DFT results

γ-Si3N4 (space group Fd-3m), +1.6% uniaxial strain along [001] | r2SCAN meta-GGA | strain energy per atom 2.916 meV per atom | uniaxial stress σ (positive in tension) 7.235 GPa
Pd₅Au₂Cu (space group I4/mmm), +2.25% strain along [100], no Poisson relaxation | EAM (force field) | strain energy per atom 5.276 meV per atom | uniaxial stress σ (positive in tension) 4.823 GPa
Nb₂PtCo₃ (space group R3̄m), +1% uniaxial deformation along [11̄00] | MACE-MPA-0 (machine-learned potential) | strain energy per atom 0.926 meV per atom | uniaxial stress σ (positive in tension) 2.153 GPa
CsRbPtH₄ (space group I4̄m2), +2% strain along [100], no Poisson relaxation | GGA-PBEsol | strain energy per atom 0.480 meV per atom | uniaxial stress σ (positive in tension) 0.349 GPa
AlSb (space group F4̄3m), +1% uniaxial deformation along [110] | PBEsol+D3(BJ) | strain energy per atom 0.719 meV per atom | uniaxial stress σ (positive in tension) 0.789 GPa
AlAsO4 (space group C2221), -3% biaxial strain in the (001) plane, other dimensions held | SevenNet-l3i5 (machine-learned potential) | strain energy per atom 4.021 meV per atom | mean biaxial stress (tension positive) -1.360 GPa
Ba₃Sn₂O₇ (space group Cmmm), under biaxial strain of -0.8% in the (100) plane | rigid-ion Morse (force field) | strain energy per atom 1.082 meV per atom | mean biaxial stress (tension positive) -1.482 GPa
LiLa₂NbO₆ (space group P2₁/c), under biaxial strain of +2.4% in the (001) plane | GGA-PBEsol | strain energy per atom 6.730 meV per atom | mean biaxial stress (tension positive) 3.458 GPa
Sb₃S₃O₂ (space group I4/mmm), under biaxial strain of -1.5% in the (001) plane | rev-vdW-DF2 | strain energy per atom 6.019 meV per atom | mean biaxial stress (tension positive) -3.268 GPa
Rb₂AsOF₅ (space group I4mm), under biaxial strain of +0.5% in the (110) plane | SevenNet-l3i5 (machine-learned potential) | strain energy per atom 0.069 meV per atom | mean biaxial stress (tension positive) 0.115 GPa
BiTeF (space group P3m1), +1.6% uniaxial strain along [11-20], other dimensions held | rVV10 | strain energy per atom 1.814 meV per atom | uniaxial stress σ (positive in tension) 1.387 GPa
ordered Hg₀.₇₅Zn₀.₂₅Se₀.₂₅Te₀.₇₅ (space group Pmm2), under biaxial strain of +1.6% in the (001) plane | r2SCAN+D4 | strain energy per atom 2.071 meV per atom | mean biaxial stress (tension positive) 0.617 GPa
Y₄AuZn (space group P4/mmm), under biaxial strain of -1.2% in the (001) plane | MACE-MPA-0 (machine-learned potential) | strain energy per atom 1.830 meV per atom | mean biaxial stress (tension positive) -0.902 GPa
GaAs (space group P4₂/mnm), +3.6% biaxial strain in (001), no Poisson relaxation | PET-OMat-S (machine-learned potential) | strain energy per atom 23.03 meV per atom | mean biaxial stress (tension positive) 3.754 GPa
spinel MgV2O4 (space group Fd-3m), +3% biaxial strain in the (001) plane | MACE-MPA-0 (machine-learned potential) (remark: not the ground state) | strain energy per atom 12.18 meV per atom | mean biaxial stress (tension positive) 5.674 GPa
Mg3Zn2Te5 (space group I-4m2), +0.75% uniaxial strain along [001] | r2SCAN meta-GGA | strain energy per atom 0.179 meV per atom | uniaxial stress σ (positive in tension) 0.243 GPa
stannite-type Cu₂ZnGeSe₄, +2% uniaxial deformation along [110] | GAM | strain energy per atom 1.760 meV per atom | uniaxial stress σ (positive in tension) 1.256 GPa
Ru2FeAl (space group Fm-3m), +0.8% biaxial strain in the (110) plane | MACE-MPA-0 (machine-learned potential) (remark: not the ground state) | strain energy per atom 2.236 meV per atom | mean biaxial stress (tension positive) 3.273 GPa
LuScAu₂O₆ (space group P2/m), under biaxial strain of +3% in the (100) plane | r2SCAN+SOC | strain energy per atom 25.80 meV per atom | mean biaxial stress (tension positive) 9.846 GPa
ordered In₀.₅Ga₀.₅AlO₃ (space group R3̄), +1% uniaxial deformation along [0001] | PET-OMAD-S (machine-learned potential) | strain energy per atom 0.812 meV per atom | uniaxial stress σ (positive in tension) 2.416 GPa
pyrite IrO₂, under biaxial strain of +3% in the (001) plane | PET-OMat-S (machine-learned potential) | strain energy per atom 24.80 meV per atom | mean biaxial stress (tension positive) 13.14 GPa
paramontroseite VO₂, under biaxial strain of -1.6% in the (010) plane | MACE-MPA-0 (machine-learned potential) (remark: doubtful: it relaxed to a cell whose proportions differ from the given one's by over 8%) | strain energy per atom 3.814 meV per atom | mean biaxial stress (tension positive) -3.380 GPa
Bi2WO6 (space group C2/m), -4.5% uniaxial strain along [010] | r2SCAN meta-GGA (remark: doubtful) | strain energy per atom 26.51 meV per atom
Ga8Te3Se5 (space group P3m1), +1.5% biaxial strain in the (0001) plane | r2SCAN+D3(BJ) | strain energy per atom 3.790 meV per atom | mean biaxial stress (tension positive) 1.601 GPa
Ag (space group Fm3̄m), under biaxial strain of +3% in the (111) plane | GGA-PBEsol (remark: doubtful) | strain energy per atom 16.54 meV per atom
Cu₂In (space group C2/c), under biaxial strain of +2.4% in the (010) plane | CHGNet 0.3.0 (machine-learned potential) | strain energy per atom 4.266 meV per atom | mean biaxial stress (tension positive) 1.821 GPa
Cu2ZnSnS4 (space group I-4), +2.4% biaxial strain in the (001) plane | PET-OMat-S (machine-learned potential) | strain energy per atom 5.317 meV per atom | mean biaxial stress (tension positive) 1.704 GPa
rhombohedral BaBiO₃, under biaxial strain of +1.5% in the (112̄0) plane | DFT-LDA (remark: doubtful: the cells may differ in a second way, such as a distortion that only some of them made, so their differences needn't come from the stated change) | strain energy per atom -2.389 meV per atom
LaY₃Hf₄O₁₄ (space group R3̄m), under biaxial strain of -1% in the (0001) plane | r2SCAN meta-GGA | strain energy per atom 3.226 meV per atom | mean biaxial stress (tension positive) -3.746 GPa
Tl2HgSiSe4 (space group I-42m), +1.5% biaxial strain in the (100) plane | r2SCAN meta-GGA | strain energy per atom 2.224 meV per atom | mean biaxial stress (tension positive) 0.847 GPa
RuCo₂NiAl₄ (space group P4/mmm), +2.4% biaxial strain in (100), no Poisson relaxation | SevenNet-0 (machine-learned potential) | strain energy per atom 16.10 meV per atom | mean biaxial stress (tension positive) 8.174 GPa
CdAlSbSe (space group R3m), -3% biaxial strain in (0001), no Poisson relaxation | GGA-PBEsol | strain energy per atom 20.91 meV per atom | mean biaxial stress (tension positive) -4.176 GPa